barium pyrocarbonate in Cm, no. 8
functional: DFT-HSE06
magnetic moment per formula unit: 0.00 μB

Ca2NaO6Re in R-3, no. 148
functional: DFT-r2SCAN
magnetic moment: 0.00 μB per formula unit

MoO6Sc3 in R-3, no. 148
functional: r²SCAN+U
magnetic moment: 0.00 μB per formula unit

BiBr2Sn in P2_1/m, no. 11
functional: r²SCAN+rVV10
magnetic moment per formula unit: 0.00 μB

copper monofluoride in F-43m, no. 216
functional: revTPSS
magnetic moment per formula unit: 0.1 μB

HoNaO6Ti2 in P2_1/m, no. 11
functional: DFT-r2SCAN
remark: 4f moments left out
magnetic moment: 0.00 μB/formula unit

layered perovskite Sr2RuO4 in I4/mmm
functional: DFT-r2SCAN
remark: the magnetic order is undecided
magnetic moment: 2.00 μB/formula unit

Cu5La14O32Sr2Zn3 in Pm, no. 6
functional: DFT-r2SCAN
total magnetic moment: 1.85 μB/formula unit

Cu4ZrSe4 in R3m
functional: DFT-HSE06
net moment: 0.00 μB/formula unit

BeMn in Pm-3m, no. 221
functional: DFT-PBE
total spin moment: 2.45 μB/formula unit

dialuminum trisulfide in I4_1md, no. 109
functional: DFT-HSE06
magnetic moment per formula unit: 0.00 μB

ScAl3C3 in P63/mmc
functional: r²SCAN+rVV10
net moment: 0.00 μB/formula unit

Se7TeV2Zr2 in Pm, no. 6
functional: rev-vdW-DF2
remark: another spin order may be lower
total magnetic moment: 2.29 μB per formula unit

BaCu3O4 in P2/m, no. 10
functional: r²SCANh
total magnetic moment: 0.00 μB per formula unit

AsBaCs in P4/nmm, no. 129
functional: DFT-r2SCAN
total magnetic moment: 0.00 μB per formula unit

MnRuScSi2 in I-4m2, no. 119
functional: DFT-r2SCAN
total magnetic moment: 2.85 μB/formula unit

CuNbTe2 in P21/m
functional: optB86b-vdW
magnetic moment: 0.00 μB per formula unit

In3NbS6 in C2/m
functional: r²SCAN+rVV10
total magnetic moment per formula unit: 0.00 μB

Ca2Ni3Si2 in Pmma, no. 51
functional: DFT-r2SCAN
total spin moment per formula unit: 0.00 μB

BaFeOsO6 in P312
functional: r²SCAN+U
magnetic moment: 0.00 μB/formula unit

B2 CaCd in Pm-3m
functional: r²SCAN+rVV10
net magnetic moment: 0.00 μB per formula unit

dipotassium hexafluoronickelate in P-3m1, no. 164
functional: DFT-r2SCAN
magnetic moment: 0.00 μB per formula unit

AcO4P in I4_1/a, no. 88
functional: DFT-r2SCAN
total spin moment: 0.00 μB/formula unit

BiCa2O6Ru in Fm-3m, no. 225
functional: MVS
remark: another spin order may be lower
magnetic moment: 2.96 μB per formula unit

O4ReRu in P2_1, no. 4
functional: DFT-PBEsol
total spin moment: 0.00 μB per formula unit

PbLa4I5 in C2/m
functional: r²SCAN+rVV10
magnetic moment: 0.00 μB/formula unit

α-AlB4Lu
functional: DFT-r2SCAN
net magnetic moment: 0.00 μB per formula unit

Mg5VO6 in C2/m
functional: DFT-r2SCAN
remark: other calculations of this phase find no net moment
net moment: 3.0 μB per formula unit

Sn2Zr in Fddd, no. 70
functional: DFT-r2SCAN
magnetic moment per formula unit: 0.00 μB

CrF7Sn in C222_1, no. 20
functional: DFT-r2SCAN
net magnetic moment: 0.00 μB per formula unit

C5GaTi4 in P3m1, no. 156
functional: DFT-r2SCAN
remark: the magnetic order is undecided
magnetic moment: 0.51 μB per formula unit

MgZrTa2N4 in P-3m1
functional: DFT-r2SCAN
total magnetic moment: 0.00 μB/formula unit